First-principles data

Task: estimate the r2SCAN+rVV10 result for RbMo2Br4Cl3 (No. 5).
Answer: magnetic moment 0.60 μB/atom

Task: estimate the r2SCAN+rVV10 result for ordered Mg0.25Hg0.75Se (No. 215).
Answer: magnetic moment 0.00 μB/atom